First-principles data

cubic NiAg7 [Fm-3m, No. 225] by DFT (LDA) → density of electronic states g(E) within roughly 0.2 eV on either side of the Fermi level 0.294 states/eV per atom